First-principles data

Q: What does HSE06 hybrid DFT give for the (110) surface of Al5O6(BO3) in Cmc21 (ending in O (out of AlO2) over AlO (out of AlO2) and Al, from the bulk band edges)?
A: The surface IP is 9.2 eV.

Q: What does r2SCAN+rVV10 give for the (010) surface of TlNdP2S7 in P21/c (ending in S over TlS, from the bulk band edges) (remark: 4f levels left out)?
A: The surface IP is 6.0 eV.

Task: estimate the r2SCAN meta-GGA result for the CaTiO3(110) surface in Cmcm (terminated by 2 O, with O and Ca beneath, from the bulk band edges).
Answer: surface IP 6.5 eV

Q: What does DFT (PBEsol) give for the CsRbHOCl(010) surface in Cm (12.9 Å film)?
A: The surface IP is 3.7 eV.

Task: estimate the HSE06 hybrid DFT result for the YCuO3(100) surface in Pnma (6.2 Å film).
Answer: surface IP 6.9 eV

Task: estimate the HSE06 hybrid DFT result for the DyAgSe2(100) surface in I41md (DyAgSe2-terminated, with DyAgSe2 beneath, from the bulk band edges) (remark: 4f levels left out).
Answer: surface IP 4.5 eV

Q: What does r2SCAN meta-GGA give for the rock-salt PbTe(100) surface?
A: The surface IP is 4.8 eV.
In the lab, PbTe (Fm-3m) shows a surface ionisation energy of 5 eV (sum of gap and electron affinity).

Q: What does HSE06 hybrid DFT give for the BaGa2B2O7(100) surface in Cmcm (terminated by half a layer of BaO, with B beneath, from the bulk band edges)?
A: The surface IP is 6.9 eV.